Crystal & Symmetry & Theory & Result \\
\hline
Hg2HfCl5 & P-1 & r2SCAN+rVV10 & (V_xx − V_yy)/V_zz at the Hf site 0.28 \\
LiCa3OsO6 & R-3c & r2SCAN meta-GGA & (V_xx − V_yy)/V_zz at the Li site 0.00; position of the highest-frequency peak in the lithium NQR spectrum 0.012 MHz; Ca-site V_zz -1.44 ×10²¹ V/m²; (V_xx − V_yy)/V_zz at the Ca site 0.21 \\
Li2InSn & Pmmn & r2SCAN meta-GGA & (V_xx − V_yy)/V_zz at the Sn site 0.79 \\
TlFeOsO6 & P312 & r2SCAN+U & (V_xx − V_yy)/V_zz at the Tl site 0.00; Fe-site V_zz 1.24 ×10²¹ V/m²; (V_xx − V_yy)/V_zz at the Fe site 0.00; O-site V_zz 5.80 ×10²¹ V/m²; (V_xx − V_yy)/V_zz at the O site 0.65 \\
BaSr2LaIr & P4/mmm & r2SCAN meta-GGA & (V_xx − V_yy)/V_zz at the La site 0.00; La NQCC (absolute value) 43.9 MHz; position of the highest-frequency peak in the lanthanum NQR spectrum 9.40 MHz \\
YAu2Ga2 & I4/mmm & r2SCAN meta-GGA & (V_xx − V_yy)/V_zz at the Y site 0.00; Ga-site V_zz 0.56 ×10²¹ V/m²; (V_xx − V_yy)/V_zz at the Ga site 0.00; Ga NQCC (absolute value) 2.32 MHz; position of the highest-frequency peak in the gallium NQR spectrum 1.16 MHz \\
Ag2AuAl & I4/mmm & r2SCAN meta-GGA & (V_xx − V_yy)/V_zz at the Ag site 0.00; Al-site V_zz 0.51 ×10²¹ V/m²; (V_xx − V_yy)/V_zz at the Al site 0.00; Al NQCC (absolute value) 1.82 MHz; position of the highest-frequency peak in the aluminum NQR spectrum 0.546 MHz \\
Sr4IrBi & C2/c & r2SCAN meta-GGA & (V_xx − V_yy)/V_zz at the Bi site 0.16 \\